HSE predicts that PtMo2O8 in P213 has a calculated band gap of 3.26 eV.
r²SCAN gives BC8 Ge a calculated band gap of 0.00 eV.
r²SCAN gives AgAu6Sn8 in R-3 a calculated band gap of 0.00 eV.
r²SCAN predicts that SrPtZnGa intermetallic in R3m, rhombohedral has a calculated band gap of 0.00 eV.
HSE gives Rb2Mg3ScF12 in R-3m a calculated band gap of 0.00 eV.
r²SCAN gives bismuth magnesium titanium oxide (Bi2MgTiO6) in P4mm, tetragonal a calculated band gap of 1.74 eV.
PBEsol+DMFT gives CrRh6Ag intermetallic in P4/mmm, tetragonal a calculated band gap of 0.00 eV.
HSE predicts that barium gold antimonide (Ba6Au3Sb) in P21/m, monoclinic has a calculated band gap of 0.00 eV.